Calculated properties

Calculations on monoclinic Mg$_3$Pt$_2$Y$_4$ [No. 10] with r2SCAN meta-GGA yield a crystal density of 5.97 g cm⁻³, an E$_{compound}$ − E$_{competing}$ phases of 47 meV atom⁻¹, a cohesive energy of 4.34 eV per atom and an electronic DOS g(E$_F$) of 0.69 per eV per atom.

Calculations on CsScW2O8 [P-3m1] with r2SCAN+rVV10 yield a crystal density of 4.81 g cm⁻³, an E$_{compound}$ − E$_{competing}$ phases of 43 meV atom⁻¹ and a cohesive energy of 6.42 eV per atom.